First-principles data

Sc3IrC4 in Immm, neutral Ir vacancy, Ir-rich | r2SCAN | unrelaxed formation energy: 3.29 eV | change of net moment: 0.0 μB
V5Ge3 in I4/mcm, neutral V vacancy, site 16k at 0.08 0.23 0, V-rich | r2SCAN | unrelaxed formation energy: 2.17 eV | change of net moment: 2.4 μB
Bi$_2$(CO$_3$)$_3$ in I2$_1$3, neutral vacancy on the Bi sublattice, Bi-rich | r2SCAN | unrelaxed formation energy: 9.33 eV | change of net moment: 1 μB
ErCo2Si2 in I4/mmm, neutral Co vacancy, Co-rich | r2SCAN | unrelaxed formation energy: 2.08 eV | change of net moment without 4f moments: 0.0 μB